DFT results

| formula | symmetry | method | remark | result |
|---|---|---|---|---|
| rhombohedral Co$_{4}$GeSi$_{3}$ | R3, #146 | LDA | - | unit cell volume (hexagonal axes) 256.5 Å³; number of atoms in the cell 24; volume per atom 10.69 Å³ |
| orthorhombic Sc$_{3}$Zn$_{3}$In$_{2}$ | Cmcm, #63 | r2SCAN | - | unit cell volume (Z = 4) 640.3 Å³ |
| orthorhombic CaSbAs | Cmcm, #63 | r²SCAN+rVV10 | - | unit cell volume 306.1 Å³; number of formula units Z 4 |
| rhombohedral NaNbTeS | R3m, #160 | r2SCAN | - | unit cell volume (hexagonal axes, Z = 3) 256.4 Å³; volume per atom 21.37 Å³ |
| TlLaOSe | P-3m1 | r2SCAN | - | unit cell volume 205.0 Å³; number of atoms in the cell 8 |
| CsCl-type GdRh | - | PBEsol | - | unit cell volume (Z = 1) 39.50 Å³; volume per atom 19.75 Å³ |
| tetragonal Y$_{2}$Pd$_{5}$Ge$_{2}$ | P4/mmm, #123 | PBEsol | - | unit cell volume (Z = 1) 155.4 Å³ |
| orthorhombic Cu$_{2}$HfCl$_{4}$F$_{2}$ | Fmmm, #69 | r2SCAN | - | unit cell volume (Z = 4) 873.0 Å³ |
| monoclinic Ag$_{2}$VF$_{6}$ | P2$_{1}$/c, #14 | r²SCAN+U | - | unit cell volume 245.0 Å³; number of formula units Z 2 |
| Ta3V3CrGa | R3 | MACE-MPA-0 (machine-learned potential) | - | unit cell volume (hexagonal axes, 24 atoms) 362.9 Å³ |
| tetragonal RbMnAs | P4/nmm, #129 | HSE06 | - | unit cell volume 166.3 Å³; number of formula units Z 2 |
| orthorhombic PbGe$_{11}$O$_{16}$ | C222, #21 | r2SCAN | - | unit cell volume 773.9 Å³; number of formula units Z 2; volume per atom 13.82 Å³ |
| CaCoMnGe2 | I-4m2 | LDA | - | unit cell volume (10 atoms) 157.4 Å³; volume per atom 15.74 Å³ |
| tetragonal Pt$_{5}$Au | P4/mmm, #123 | LDA | - | unit cell volume 90.05 Å³; number of formula units Z 1 |
| monoclinic Zr$_{2}$Nb$_{3}$Si$_{4}$ | P2$_{1}$/c, #14 | r2SCAN | - | unit cell volume 300.2 Å³; number of atoms in the cell 18 |
| tetragonal Cu$_{7}$NiO$_{8}$ | P4/mmm, #123 | r²SCAN+U | - | unit cell volume 159.8 Å³; number of atoms in the cell 16 |
| orthorhombic LaNi$_{4}$Pt | Cmmm, #65 | PBE | - | unit cell volume 183.0 Å³; number of atoms in the cell 12 |
| monoclinic ZnBi$_{2}$O$_{4}$ | C2/m, #12 | r²SCAN+rVV10 | doubtful: it relaxed to a cell whose proportions differ from the given one's by over 8% | unit cell volume 203.2 Å³; number of formula units Z 2 |
| Mg7In2Ga2 | C2/m | PBEsol | - | unit cell volume 475.1 Å³; number of formula units Z 2 |
| SrCaNI | P-6m2 | PBEsol | - | unit cell volume (Z = 2) 192.5 Å³ |
| Ba2AgAuAs2 | P-6m2 | OFR2 | - | unit cell volume 160.5 Å³; number of formula units Z 1 |
| rocksalt TiN | - | PBE+D3(BJ)-ATM | - | unit cell volume (Z = 4) 74.84 Å³ |
| Ta5W | C2/m | OFR2 | - | unit cell volume 208.9 Å³; number of atoms in the cell 12 |
| trigonal Bi$_{2}$SbS$_{3}$ | P3m1, #156 | PBE+D3(BJ) | - | unit cell volume (12 atoms) 310.3 Å³; volume per atom 25.86 Å³ |